First-principles data

r2SCAN+U gives LiMnCrTi3(PO4)6 (R3) a site moments (Mn) of 4.33 μB and a site moments (Cr) of -2.38 μB.

r2SCAN gives ZnPtRh2O6 (Cmmm) a site moments (Pt) of 0.15 μB and a site moments (Rh) of 0.32 μB.